Calculated properties

cubic Zr₃N₄, Caᵢ defect; r2SCAN meta-GGA (remark: may include the filling of a band); single-Ca insertion potential 0.18 V